Calculated properties

film of cubic Rb2O(100) on cubic Ca3BiN(110), fit 3 by r2SCAN+rVV10 -> separation work 1.07 J m-2, shortest distance across the interface 2.16 Å, interface dipole barrier -1.68 eV
Fm-3m Au(111) on P-6m2 GaSe(0001) by r2SCAN+rVV10 (remark: this method failed a lab check: work of separation) -> separation work 0.493 J m-2
Pt(111) on N-ended TaN(10−12) (tungsten carbide structure) by r2SCAN+rVV10 (remark: this method failed its lab check) -> ideal work of separation (W_sep) 2.62 J m-2, effective work of adhesion min(W_sep, 2γ_metal) 2.62 J m-2, Young's contact angle 76 °
film of tetragonal FePd(001) on cubic ZnTe(100) by r2SCAN+rVV10 (remark: this method failed a lab check: work of separation) -> separation work 2.03 J m-2
film of orthorhombic TiSi(210) on cubic ZrN(100) by r2SCAN+rVV10 -> separation work 1.77 J m-2, shortest distance across the interface 2.04 Å, work function of the film minus that of the substrate 2.30 eV
film of rhombohedral RbLaSe2(0001) on SiO2(101) [P4_12_12] by r2SCAN+rVV10 -> separation work 0.72 J m-2, shortest distance across the interface 2.79 Å, interface dipole barrier -4.46 eV
NiAl(110)/fluorite-type BaF2(110) by r2SCAN+rVV10 (remark: this method failed a lab check: a work of adhesion's change between two substrates) -> ideal work of separation (W_sep) 0.51 J m-2, effective work of adhesion min(W_sep, 2γ_metal) 0.51 J m-2, Young's contact angle 138 °
Pm-3m MgAg(111) on P63/mmc Tm(0001) by r2SCAN+rVV10 -> separation work 2.46 J m-2, shortest distance across the interface 2.69 Å, work function of the film minus that of the substrate 0.50 eV
Fm-3m Pd(110) on Fd-3m La2Zr2O7(110) by r2SCAN+rVV10 (remark: this method failed a lab check: work of separation) -> separation work 1.17 J m-2
I-42d CdSnP2(110) on I-42d CuInSe2(110) by r2SCAN+rVV10 -> separation work 1.38 J m-2, shortest distance across the interface 2.22 Å, interface dipole barrier -0.0501 eV
P4/mmm TaRu(110) on Fm-3m Cu(111) by r2SCAN+rVV10 -> separation work 4.05 J m-2, shortest distance across the interface 2.53 Å, work function of the film minus that of the substrate -0.228 eV
film of tetragonal InGaSb2(001) [zincblende (100)] on tetragonal Sr2TiO4(001) by r2SCAN+rVV10 -> separation work 0.79 J m-2, shortest distance across the interface 1.90 Å, interface dipole barrier 2.84 eV
film of tetragonal Ca4As2O(001) on tetragonal SnO2(100) by r2SCAN+rVV10 -> separation work 0.984 J m-2, shortest distance across the interface 2.27 Å, interface dipole barrier -1.94 eV
film of orthorhombic GdScO3(001) on cubic La2O3(110) by r2SCAN+rVV10 -> separation work 1.41 J m-2, shortest distance across the interface 2.09 Å, interface dipole barrier 1.37 eV
film of cubic ZnSe(111)A on rhombohedral InSe(0001) by r2SCAN+rVV10 -> separation work 0.358 J m-2, shortest distance across the interface 2.93 Å, interface dipole barrier 0.494 eV
I-43d Bi4Ge3O12(100) on Pnma Ba3GeO(010) by r2SCAN+rVV10 -> separation work 1.73 J m-2, shortest distance across the interface 2.12 Å
film of orthorhombic PbCl2(001) on monoclinic Te2O5(100) by r2SCAN+rVV10 -> separation work 0.645 J m-2, shortest distance across the interface 2.27 Å, interface dipole barrier -2.08 eV
film of orthorhombic InVO4(010) on cubic BP(111)B by r2SCAN+rVV10 -> separation work 1.37 J m-2, shortest distance across the interface 1.61 Å, interface dipole barrier 0.59 eV
film of trigonal La2O3(01-11) on cubic LaN(100) by r2SCAN+rVV10 -> separation work 0.945 J m-2, shortest distance across the interface 2.42 Å, interface dipole barrier -0.151 eV
film of tetragonal Zr3Te(110) on cubic LaPb3(110) by r2SCAN+rVV10 -> separation work 2.57 J m-2, shortest distance across the interface 2.86 Å, work function of the film minus that of the substrate -0.45 eV
film of cubic Pb(110) on cubic Tm2O3(110) by r2SCAN+rVV10 (remark: this method failed a lab check: work of separation) -> separation work 0.866 J m-2
film of cubic SrO(100) on cubic BaO(100) by r2SCAN+rVV10 -> separation work 0.42 J m-2, shortest distance across the interface 2.67 Å, interface dipole barrier 0.15 eV
Fm-3m LiF(100) on P4/nmm PrOI(001), fit 2 by r2SCAN+rVV10 -> separation work 0.193 J m-2, shortest distance across the interface 3.42 Å, interface dipole barrier -0.306 eV
Cmc21 Zn2PN3(100) on Pbca HfO2(010) by r2SCAN+rVV10 -> separation work 2.98 J m-2, shortest distance across the interface 1.89 Å, interface dipole barrier -1.62 eV